the single-layer tool (HSE06, on r2SCAN+D4's structure) predicts that ordered SiTe0.25S0.75 (P-1, #2) has a HSE06 band gap of the free-standing monolayer of 2.10 eV.